First-principles data

Calculations on orthorhombic In₄S₃ in No. 58 (temperature: 300, bands: hse06, carriers: holes, doping: 19) with perturbation theory (r²SCAN) yield an electronic permittivity, as AMSET was given it of 10.5.
With perturbation theory (r²SCAN), we obtain for orthorhombic KInSb₃P in No. 62 (temperature: 300, bands: hse06, carriers: electrons, doping: 19) an electronic permittivity, as AMSET was given it of 10.4.
Calculations on Ag2ZnIn2S5 in Cm with perturbation theory (r²SCAN) yield an electronic permittivity, as AMSET was given it of 6.5.
Calculations on CoPSe in Pbca with perturbation theory (r²SCAN) yield an electronic permittivity, as AMSET was given it of 18.6.
With perturbation theory (r²SCAN), we obtain for tetragonal Cd₂SiS₄ in No. 121 an electronic permittivity, as AMSET was given it of 4.9.